Calculated properties

When NiInSn (space group F-43m) is calculated with DFT-HSE06, the unit cell volume is 232.9 Å³, the number of formula units Z is 4 and the volume per atom is 19.41 Å³.
When spinel Fe2MnO4 is calculated with DFT-r2SCAN, the unit cell volume is 605.4 Å³, the number of atoms in the cell is 56 and the volume per atom is 10.81 Å³.